Simulation summary

At the DFT (r2SCAN) level, the (001) surface plane of ErFe2Si2 (erbium iron silicide) (I4/mmm) shows an electron work function of 2.68 eV. According to DFT (r2SCAN), Ti5NbBi2 (I4/mmm) (remark: metallic, and in good metals electrons carry most of the heat) has a Pugh ratio (K/G) of 2.03, a longitudinal speed of sound of 4.79 km s⁻¹, a transverse acoustic velocity of 2.62 km s⁻¹, an average sound velocity of 2.92 km s⁻¹, a Debye temperature T_D of 326 K and a minimum lattice thermal conductivity κ_min of 0.79 W/(m·K). According to optB88-vdW, PtGe2 (platinum germanide) (P-1) has a DOS near E_F (about ±0.4 eV) of 0.421 states/eV per atom. At the DFT (r2SCAN) level, intermetallic Sc5Ga2Sn (I4/mcm) shows an electron count per formula unit in the interstitial region of 0.20. At the PBEsol+DMFT level, full-Heusler Co2ScSn (P = 15 GPa) shows a highest long-lived on-site d-electron moment in the paramagnetic (PM) phase of 0.402 μB, an instantaneous d-shell moment (maximum over sites) of 1.394 μB and a m*/m_band of 1.818. According to DFT (r2SCAN), Ba2PrSbO6 (Fm-3m) has a K_0 of 135 GPa. At the r2SCAN shifted to the HSE06 gap level, Na4Se6Si2Sn (C2) shows a refractive index in the long-wavelength limit of 2.48, an ε_inf of 6.15, a RI at 589 nm of 2.73, a long-wavelength birefringence of 0.152, a Δn at 589 nm of 0.182 and a threshold energy for direct absorption of 1 per micrometer of 2.56 eV. According to HSE06 + spin-orbit coupling, conduction electrons in H6Li2N3Rb (Cmcm) has a Seebeck coefficient at 600 K and a carrier concentration of 1e+18 cm⁻³ of -492 μV K⁻¹, a Seebeck coefficient at 600 K and a carrier concentration of 1e+19 cm⁻³ of -297 μV K⁻¹ and a Seebeck coefficient at 600 K and a carrier concentration of 1e+20 cm⁻³ of -124 μV K⁻¹. At the DFT (r2SCAN) level, BaMg2Ge2 (barium magnesium germanide) (I4/mmm) shows an electrical resistivity at 300 K of 66.0 uOhm cm. At the PBEsol+DMFT level, A15 Nb3Sn (Pm-3n) shows a highest long-lived on-site d-electron moment in the paramagnetic (PM) phase of 0.176 μB, an instantaneous d-shell moment (maximum over sites) of 1.747 μB and a m*/m_band of 1.132. At the DFT (r2SCAN) level, intermetallic AgTaNb2W4 (C2/m) shows a ΔE_f of 0.23 eV atom⁻¹. At the r2SCAN+rVV10 with HSE06 band edges level, SnS2(0001) with a Ta3B2(110) overlayer (remark: this method failed a lab check: a barrier's change between two metals on one substrate) shows an n-SBH of 0.74 eV and a p-SBH of 1.54 eV. At the hybrid DFT (HSE06) level, O13Re2S2 (Pba2) shows an ε_inf of 3.01, an optical refractive index of 1.74, a birefringence of 0.157, a sub-bandgap reflectance of 0.072 and an electronic polarizability of 22.6 Å³ per formula unit. At the DFT (r2SCAN) level, RaCuAmS3 (Cmcm) shows a Ra 6d projected DOS at the Fermi level (states/eV per Ra atom) of 0.047, a Cu 3d projected DOS at the Fermi level (states/eV per Cu atom) of 0.10, an Am 6d projected DOS at the Fermi level (states/eV per Am atom) of 0.055, an Am 5f projected DOS at the Fermi level (states/eV per Am atom) of 1.83 and a S 3p projected DOS at the Fermi level (states/eV per S atom) of 0.18. According to DFT (r2SCAN), intermetallic MnRh4Al5 (P4/mmm) has a Fermi-level density of states of 0.24 per eV per atom. According to DSH, Cs5AgCl4 (cesium silver chloride) (I4/mmm) (constrained to the Cs5AgBr4 lattice) has a theoretical energy gap of 2.87 eV.